Computed values

Calculations on Pd$_{9}$Cu$_{2}$In (P4/mmm, no. 123) with r2SCAN yield an unscreened Drude plasma frequency ħω_p of 4.64 eV, a lowest principal unscreened plasma frequency of 4.10 eV, a −ε$_{1}$/ε$_{2}$ at 633 nm of 0.72, a solar-weighted absorptance of an optically thick sample of 29 %, a visible light transmittance of a 10 nm film of 26 % and a width of the energy range where the principal components of Re ε differ in sign of 0.00 eV. Calculations on Ba$_{3}$PdCu (P2$_{1}$/m, no. 11) with r2SCAN yield a volume-normalised absorption cross-section of a small spherical particle in water over 400–700 nm of 29 μm²/μm³ and a volume-normalised absorption cross-section of a small spherical particle in water over 700–1350 nm of 7.7 μm²/μm³.